C3Nb2Zr [P-3m1, No. 164] by anisotropic Eliashberg theory in r²SCAN => anisotropic Eliashberg T_c (r2SCAN) 8.5 K
Ni2PtY6 [Immm, No. 71] by anisotropic Eliashberg theory in r²SCAN => anisotropic Eliashberg T_c (r2SCAN) 0.7 K